[r2SCAN meta-GGA] SrCu2Ga3 in Cmcm: Bader volume averaged over Sr sites = 19.5 Å³, Bader volume averaged over Cu sites = 15.2 Å³, Bader volume averaged over Ga sites = 19.1 Å³
[r2SCAN meta-GGA] CrMnAl4 in P4/mmm: Bader volume averaged over Cr sites = 16.7 Å³, Bader volume averaged over Mn sites = 17.4 Å³, Bader volume averaged over Al sites = 12.6 Å³
[r2SCAN meta-GGA] BaNi3 in P63/mmc: Bader volume averaged over Ba sites = 27.6 Å³, Bader volume averaged over Ni sites = 16.4 Å³
[r2SCAN meta-GGA] SrRh3Ge2 in P6/mmm: Bader volume averaged over Sr sites = 17.8 Å³, Bader volume averaged over Rh sites = 19.5 Å³, Bader volume averaged over Ge sites = 14.7 Å³
[r2SCAN+rVV10] C26H12N4S2 in P-1: Bader volume averaged over C sites = 9.9 Å³, Bader volume averaged over H sites = 6.4 Å³, Bader volume averaged over N sites = 22.5 Å³, Bader volume averaged over S sites = 24.7 Å³
[r2SCAN meta-GGA] Cu5Au2Ge in I4/mmm: Bader volume averaged over Cu sites = 11.3 Å³, Bader volume averaged over Au sites = 18.2 Å³, Bader volume averaged over Ge sites = 14.8 Å³
[r2SCAN+rVV10] Pb3SnTe4 in P4/mmm: Bader volume averaged over Pb sites = 27.4 Å³, Bader volume averaged over Sn sites = 26.7 Å³, Bader volume averaged over Te sites = 39.9 Å³
[r2SCAN meta-GGA] TaW2 in C2/m: Bader volume averaged over Ta sites = 14.9 Å³, Bader volume averaged over W sites = 17.2 Å³
[r2SCAN meta-GGA] NbMoNi6 in Pmm2: Bader volume averaged over Nb sites = 12.2 Å³, Bader volume averaged over Mo sites = 13.1 Å³, Bader volume averaged over Ni sites = 11.5 Å³
[r2SCAN+rVV10] CsAg2LaCl6 in C2/c: Bader volume averaged over Cs sites = 36.8 Å³, Bader volume averaged over Ag sites = 24.6 Å³, Bader volume averaged over La sites = 21.1 Å³, Bader volume averaged over Cl sites = 32.3 Å³
[r2SCAN meta-GGA] La3Cu2In7 in R-3m: Bader volume averaged over La sites = 25.9 Å³, Bader volume averaged over Cu sites = 17.4 Å³, Bader volume averaged over In sites = 25.6 Å³
[r2SCAN meta-GGA] NaInOSe in Pmc21: Bader volume averaged over Na sites = 10.0 Å³, Bader volume averaged over In sites = 18.2 Å³, Bader volume averaged over O sites = 20.0 Å³, Bader volume averaged over Se sites = 42.6 Å³
[r2SCAN meta-GGA] ordered Ge0.3125Si0.6875 in Cm: Bader volume averaged over Ge sites = 22.9 Å³, Bader volume averaged over Si sites = 20.0 Å³
[r2SCAN meta-GGA] Sc4ZnAl3 in R-3m: Bader volume averaged over Sc sites = 12.6 Å³, Bader volume averaged over Zn sites = 23.1 Å³, Bader volume averaged over Al sites = 26.3 Å³
[r2SCAN+rVV10] ScAlTe3 in Ama2: Bader volume averaged over Sc sites = 11.9 Å³, Bader volume averaged over Al sites = 8.5 Å³, Bader volume averaged over Te sites = 46.8 Å³
[r2SCAN+rVV10] Rb2KAmCl6 in R-3m: Bader volume averaged over Rb sites = 30.5 Å³, Bader volume averaged over K sites = 20.5 Å³, Bader volume averaged over Am sites = 19.3 Å³, Bader volume averaged over Cl sites = 36.1 Å³